When GeLa2Pd5 (space group I4mm) is calculated with DFT-r2SCAN, the interband ε2 (0.5 eV) is 37, the interband ε2 (0.75 eV) is 45, the interband ε2 (1 eV) is 42, the interband ε2 (1.25 eV) is 35, the interband ε2 (1.5 eV) is 27 and the interband ε2 (2 eV) is 18.